First-principles data

Task: estimate the DFT (r2SCAN) result for Ca2Tm6CP6 (Fm-3m).
Answer: cell volume (60 atoms) 1393 Å³